DFT results

According to r2SCAN+rVV10, by a search for non-collinear orders, Ba₂Hg₆ScCr₃Os₄O₂₄ (R3̄, no. 148) has a net moment with spins free to turn of 3.68 μB per formula unit. According to r2SCAN+U, by a search for non-collinear orders, Fe₂MoO₆ (C2, no. 5) has a net moment with spins free to turn of 0.00 μB per formula unit.